Simulation summary

compound; space group; functional; remark; result
Li3BN2; I4/mmm; r²SCAN+rVV10; without LO-TO splitting; highest phonon wavenumber at q = 0 (without LO–TO splitting) 1689 1/cm
LiIO3; P63; HSE06; -; theoretical Eg^dir 5.22 eV